First-principles data

DFT (r2SCAN) predicts that Ba3P6O6N8 [P-3, #147] (600 K) has a lattice thermal conductivity of 2.5 W/(m K), an isotopically pure lattice thermal conductivity of 2.5 W/(m K), a lattice thermal conductivity in 100 nm grains of 2.1 W/(m K), a lattice thermal diffusivity of 0.92 mm²/s, an isochoric heat capacity of 2.67 MJ/(m³ K) and a heat capacity weighted anharmonic linewidth percent of frequency of 2.3.
r2SCAN+D3(BJ) gives Te4Sb3AsBr4 [Cm, #8] a volume of 32.8 Å³ per atom.
N12 gives NaBiS2 (sodium bismuth disulfide) [I41/amd, #141] (remark: doubtful) a static dielectric constant of 38.3.
r2SCAN with spin–orbit coupling gives conduction-band electrons in BaReH9 (barium rhenium hydride) [P63/mmc, #194] a highest power factor over relaxation time (900 K) of 33 ×10¹⁰ W/(m K² s).
rev-vdW-DF2 predicts that Pt2PdTeS4Se [P1, #1] has a density of states within about 0.2 eV of the Fermi level of 0.255 states/eV per atom.
r2SCAN+rVV10 with HSE06 band edges predicts that the Cl_{Se} defect in SbSe2 [C2/m, #12] (4i site at (0.35, 0, 0.4)) (remark: further charges may be stable) has a transition level above valence band (+1/-1) of 1.17 eV and a transition level below conduction band (+1/-1) of 0.05 eV.
HISS gives AuPd3 [I4/mmm, #139] (at a pressure of 4 GPa) (remark: doubtful: it relaxed to a cell whose proportions differ from the given one's by over 8%) a volume of 15.2 Å³ per atom.
DFT (PBEsol) predicts that TlPd2Pt [C2/m, #12] has a density of states within about 0.4 eV of the Fermi level of 0.829 states/eV per atom and a highest zone-centre vibration of the computed cell of 184.2 cm⁻¹.